First-principles data

| Crystal | Theory | Remark | Result |
|---|---|---|---|
| orthorhombic perovskite BaPbO3 (001) deposited on cubic BaSnO3 (110) | r2SCAN+rVV10 | - | work of interfacial separation 2.91 J/m²; shortest interatomic distance across the interface 2.05 angstrom; interface dipole Δ 0.0409 eV |
| Fm-3m KCl(110) on C2221 Y3TaO7(100) | r2SCAN+rVV10 | - | work of interfacial separation 0.827 J/m²; shortest interatomic distance across the interface 2.56 angstrom; interface dipole Δ 0.926 eV |
| Ir (111) deposited on HfGeO4 (112) | r2SCAN+rVV10 | this method failed a lab check: a work of adhesion's change between two substrates | work of separation (WoS) 1.74 J/m²; work of adhesion (lesser of the work of separation and twice the metal surface energy) 1.74 J/m²; Young's contact angle 114 degrees |
| orthorhombic Ba2ZnAs2 (010) deposited on tetragonal Ba3In2O6 (001) | r2SCAN+rVV10 | - | work of interfacial separation 0.64 J/m²; shortest interatomic distance across the interface 2.63 angstrom; interface dipole Δ -0.07 eV |